r²SCAN with HSE06 band edges gives Pr incorporated on the Ga sublattice in Ga2GeSe [I-42d] (in the growth environment that most promotes this defect) a formation energy in the +2 charge state with the Fermi level at the valence band maximum of 2.30 eV, a formation energy in the +1 charge state with the Fermi level at the valence band maximum of 2.53 eV, a formation energy in the 0 charge state with the Fermi level at the valence band maximum of 2.87 eV and a formation energy in the -1 charge state with the Fermi level at the valence band maximum of 4.90 eV. r²SCAN, Reuss's bound at 300 K predicts that SrNb8O14 [Pbam] has a bulk modulus (Reuss bound) at 300 K calculated with r²SCAN of 179.0 GPa. r²SCAN+rVV10 gives Tl3Y2ScS6 [C2/m] an energy separation ΔE to the next valence band of 1.03 eV. rVV10 gives a 2D sheet of NbPtS2Se2 [Pm] (1-layer) a density of states within about 0.2 eV of the Fermi energy of 0.670 states/eV per atom. DFT (r2SCAN) predicts that Tl3NbO4 [P63] has a computed E_gap of 3.16 eV. HSE06 + SOC predicts that the interface of InP with In0.5625Al0.4375As0.9375P0.0625 (substrate: In0.625Ga0.375P(001)) has a ΔE_c (In0.5625Al0.4375As0.9375P0.0625 relative to InP) of 0.205 eV, a ΔE_v (InP relative to In0.5625Al0.4375As0.9375P0.0625) of -0.225 eV, a computed band gap E_g of InP of 1.417 eV and a computed band gap E_g of In0.5625Al0.4375As0.9375P0.0625 of 1.397 eV. r²SCAN shifted to the HSE06 gap gives Cd2Ge7O16 [P-4b2] a refractive index perpendicular to the c axis at 589 nm of 1.85 and a n (E ∥ c, λ = 589 nm) of 1.84. DFT (r2SCAN) predicts that Y5MgZn4 [P4/mmm] has a modulus of elasticity in shear of 32.9 GPa, a modulus of elasticity of 83.2 GPa, a Poisson ratio of 0.26, a theoretical density of 5.13 g/cc, a bulk modulus of 58.5 GPa and an A_U of 1.1. r²SCAN+rVV10 gives amorphous silicon aluminum oxynitride (Al/(Si+Al) = 0.34, N/(N+O) = 0.35) (remark: a learned potential made the glass; this method failed its lab check; its conductivities tend to be low) an Allen–Feldman thermal conductivity κ_AF at T = 600 K of 1.44 W/m-K. HSE06 + SOC predicts that holes in CaGaN [P4/nmm] has a Seebeck coefficient S at T = 300 K and doping concentration 1e+18 cm⁻³ of -3 μV/K, a Seebeck coefficient S at T = 300 K and doping concentration 1e+19 cm⁻³ of -3 μV/K, a Seebeck coefficient S at T = 300 K and doping concentration 1e+20 cm⁻³ of -4 μV/K and a Seebeck coefficient S at T = 300 K and doping concentration 1e+21 cm⁻³ of -4 μV/K. DFT (r2SCAN) predicts that ScIrSb [Pnma] has a computed E_gap of 0.00 eV. r²SCAN+rVV10 predicts that Cs2NaSbBr6 [Fm-3m] has a zz component of the Cs electric-field-gradient tensor in its principal axis system of 0.00 ×10²¹ V/m², a zz component of the Na electric-field-gradient tensor in its principal axis system of 0.00 ×10²¹ V/m², a zz component of the Sb electric-field-gradient tensor in its principal axis system of 0.00 ×10²¹ V/m², a zz component of the Br electric-field-gradient tensor in its principal axis system of 23.4 ×10²¹ V/m², an asymmetry parameter of the electric field gradient at Br of 0.00 and a Br quadrupolar coupling constant C_Q (absolute value) of 175 MHz. DFT (r2SCAN) predicts that SrAg(SeO3)2 [C2/c] (for T = 600 K) has a κ_lat of 1.2 W/m-K, a phonon thermal conductivity of the isotopically pure crystal of 1.2 W/m-K, a κ_L at 100 nm grain size of 1.1 W/m-K, a lattice thermal diffusivity (D_lat) of 0.52 mm²/s, a volumetric specific heat at constant volume of 2.35 MJ/(m³ K) and a C_v-weighted anharmonic phonon linewidth as % of frequency of 7.5. r²SCAN+U+rVV10 predicts that CrHBr4 [C2/c] has an average Bader charge of Cr of 1.49 e, an average Bader charge of H of 0.29 e and an average Bader charge of Br of -0.44 e. PET-OMAD-S (machine-learned potential) predicts that ordered ScZn0.75Cd0.25Sn [Imm2] has a min. optical phonon freq. at Γ (imag. as negative) of -51.91 1/cm. HSE06 + SOC predicts that AuAsO3 [C2/m] has an undoped Seebeck coefficient along the third-best conducting direction at 300 K of -235 μV/K, an undoped Seebeck coefficient along the third-best conducting direction at 600 K of -128 μV/K and an undoped Seebeck coefficient along the third-best conducting direction at 900 K of -86 μV/K. DFT (PBEsol) predicts that TaTi [P4/mmm] (superlattice with a 3 + 3 repeat) has a volume per atom of 17.1 A^3/atom. r²SCAN + SOC predicts that Cu2B2SeS3 [C2] has an intrinsic carrier density at 900 K of 1.2e+15 cm^-3. DFT (r2SCAN) predicts that SrPdCuZn2 [Imm2] has a bulk elastic modulus of 70 GPa. r²SCAN with HSE06 band edges predicts that Mg incorporated on the Y sublattice in YSc2N3 [P-3m1] has a transition level ε(-1/0) measured from the VBM of 0.00 eV and a transition level ε(-1/0) measured down from the CBM of 0.91 eV. DFT (r2SCAN) predicts that ordered Zr0.5Ti0.5Pd [P21/m] has a second-order elastic constant C46 of 1.4 GPa. DFT (r2SCAN) gives ZrTiCS [P-6m2] a zz component of the Zr electric-field-gradient tensor in its principal axis system of 0.82 ×10²¹ V/m², an asymmetry parameter of the electric field gradient at Zr of 0.00, a Zr quadrupolar coupling constant C_Q (absolute value) of 3.51 MHz, a highest pure quadrupole resonance frequency of zirconium of 1.05 MHz, a zz component of the Ti electric-field-gradient tensor in its principal axis system of 0.29 ×10²¹ V/m² and an asymmetry parameter of the electric field gradient at Ti of 0.00. r²SCAN with HSE06 band edges gives a crystalline TaAlC2 gate on a-Al2O3 (remark: a learned potential made the glass; doubtful) a p-type Schottky barrier height of 3.815 eV. rVV10 gives ScHBrI [P63mc] (same cell size and shape as YHBrI) a min. optical phonon freq. at Γ (imag. as negative) of 12.85 1/cm. DFT (r2SCAN) predicts that RuRh2Zn [P4/mmm] has a zz component of the Zn electric-field-gradient tensor in its principal axis system of -1.47 ×10²¹ V/m², an asymmetry parameter of the electric field gradient at Zn of 0.00, a Zn quadrupolar coupling constant C_Q (absolute value) of 4.34 MHz and a highest pure quadrupole resonance frequency of zinc of 1.30 MHz. DFT (r2SCAN) predicts that Ga4P3F3 [Cm] (remark: doubtful: the cells may differ in a second way, such as a distortion that only some of them made, so their differences needn't come from the stated change) has a hole effective mass m_h* harmonically averaged over directions of 0.322 m_e. DFT (r2SCAN) gives gold-197 Mössbauer spectra of NiAuBi [F-43m] a QS(Au) of 0.00 mm/s. hybrid DFT (HSE06) gives Li3InF6 [P21/c] a computed E_gap of 7.69 eV. DFT (r2SCAN) predicts that Pd5Pt6Bi [Immm] has a Re(ε) at 633 nm of -15 and an ε_2 at 633 nm of 23. r²SCAN+rVV10 predicts that Ba3RhBi [Pm-3m] has an unscreened plasma frequency of 1.98 eV, a Fermi velocity v_F (rms) of 5.47 ×10⁵ m/s and a ρλ of 70.1 ×10⁻¹⁶ Ω m². DFT (r2SCAN) gives Mo3Fe [Cmmm] a width of the photon-energy range with hyperbolic dispersion of 0.00 eV and an interband ε_2 averaged over 800–2500 nm of 56. r²SCAN+rVV10 predicts that an orthorhombic BaCO3 (001)/hexagonal ZnO (10-10) junction has a work of interfacial separation of 1.11 J/m², a minimum distance across the interface d_min of 2.04 Å and an interface dipole barrier of -3.35 eV.